Simulation summary

La<sub>5</sub>Mg<sub>4</sub>Ca (P4/mmm, tetragonal) / PET-OMat-S (machine-learned potential) (remark: without LO-TO splitting) / highest Γ-point phonon frequency 196 cm-1